GeMn3 in P6_3/mmc by HISS -> total magnetic moment per formula unit 10.56 μB
CdNi2O4 in Fd-3m by LDA (remark: another spin order may be lower) -> magnetic moment 1.80 μB/formula unit
CsRu2Sb2 in I4/mmm by r²SCAN -> total magnetic moment per formula unit 0.00 μ_B
Au2Ba5Ir in C2/c by r²SCAN -> total spin moment 0.00 μB per formula unit
TaGe38Sb7I8 in R3 by HSEsol -> total magnetic moment per formula unit 0.00 μ_B
PtSnTe in P2_13 by PBE -> total magnetic moment 0.00 μB per formula unit
Ag2BeSnTe4 in I-4 by r2SCAN+rVV10 -> magnetic moment 0.00 μB/formula unit
Nb4Re3Sn in Im-3m by r²SCAN -> total spin moment 0.00 μB per formula unit